First-principles data

MgVO3 (Cmcm, No. 63), -2% [001] uniaxial strain
functional: r²SCAN
lowest optical phonon at the zone centre (negative if imaginary): 94.40 cm⁻¹

MnZnSe2 (P-4m2, No. 115)
functional: r²SCAN+rVV10
remark: not the ground state
calculated band gap: 0.97 eV

BaSrBiAt (R3m, No. 160)
functional: r²SCAN+rVV10
electron density of states mass: 1.0 m_e
effective density of conduction states at 300 K: 2.6e+19 per cm³
distance to the next conduction band: 1.26 eV
hole mass: 1.6 m_e
hole density of states mass: 2.5 m_e
effective density of valence states at 300 K: 9.7e+19 per cm³

Ag2BiCuTe4 (I-42m)
functional: r²SCAN+rVV10
volume: 31.4 Å³ per atom

Ti4Mn2In5 (P2/m, No. 10)
functional: r²SCAN
largest spin moment within a sphere: 3.00 μB

HfS3 (P21/m, No. 11), substitutional selenium impurity at the sulfur site (Se_S), 2e (0.62, 0.25, 0.83), under optimal growth conditions for forming this defect
functional: r²SCAN+rVV10 with HSE06 band edges
formation energy with Fermi level in mid gap: 0.14 eV

AlF3(01-12) (R-3c) on top of TaON(100) (P21/c)
functional: r²SCAN+rVV10 with HSE06 band edges
valence offset (film less substrate): -3.56 eV
conduction offset (film less substrate): 4.11 eV

AlSnSbO6 (P-31c, No. 163), hydrogen interstitial (H_i)
functional: r²SCAN with HSE06 band edges
transition level above valence band (+1/0): 3.53 eV
transition level below conduction band (+1/0): 0.03 eV

Hf3Au2Zn4 (C2/m)
functional: r²SCAN
resistivity times mean free path along worst axis: 20.6 ×10⁻¹⁶ Ω m²

La3Ag2Ga7 (R-3m, No. 166)
functional: r²SCAN
formation energy: -0.54 eV per atom

Ca2AgOsO6 (R3)
functional: r²SCAN
mean Bader charge (Ag): 0.77 e
mean Bader charge (Ca): 1.61 e
mean Bader charge (Os): 2.68 e
mean Bader charge (O): -1.11 e

Fe3PtPdNi7 (Fmmm, No. 69)
functional: PET-OMat-S (machine-learned potential)
formation energy: -0.10 eV per atom

Sr2Ge(001) (Pnma) on a TiO2(112) (I41/amd) substrate
functional: r²SCAN+rVV10
work of separation: 1.07 J/m²
shortest distance across: 2.41 Å
interface dipole: -2.63 eV

ZrTa2C2 (Immm, No. 71)
functional: r²SCAN
bulk modulus: 218 GPa

YZrCu4Si4 (P4/mmm, No. 123)
functional: r²SCAN
mean interband ε2 from 800 to 2500 nm: 30

BeCu2SnS4 (I-42m)
functional: HSE
calculated band gap: 1.29 eV